Within r2SCAN+rVV10, I4/mcm Ta2Si(101) on a Pbcn W2C(010) substrate is found to have an interface separation energy of 5.16 J/m², a d_min (film–substrate) of 2.17 Å and a contact potential difference Φ(film) − Φ(substrate) of -0.678 eV.